Calculated properties

Formula & Space group & Method & Result \\
\hline
tetragonal La5Ag4Sn & #123 & DFT-r2SCAN & elastic shear modulus 12.5 GPa; Young modulus 34.9 GPa; Poisson's ratio ν 0.39; calculated density 7.29 g/cm3; K 53.9 GPa; universal anisotropy 2.5 \\
BaSr2ThSe7 & Imm2 & r2SCAN+rVV10 & minimum Se–Se interatomic distance 2.38 Å; d_NN(Th–Se) 2.91 Å; d_NN(Sr–Se) 3.23 Å; d_NN(Ba–Se) 3.24 Å \\